Computed values

According to r2SCAN+rVV10 and r2SCAN, InCd2AgS4 [I-42m] has a largest longitudinal e of 0.40 C/m², a largest longitudinal d of 8.9 pC/N, a largest shear d of 16.1 pC/N, a size of hydrostatic d of 0.0 pC/N, a largest longitudinal g of 103 mV m/N and a largest thickness coupling k2 of 2.1 %.
At the r2SCAN level, ZnBeSe2 [Pna21] shows a largest longitudinal e of 0.13 C/m², a largest longitudinal d of 0.9 pC/N, a largest shear d of 0.9 pC/N, a size of hydrostatic d of 0.6 pC/N, a largest longitudinal g of 11.4 mV m/N and a largest thickness coupling k2 of 0.1 %.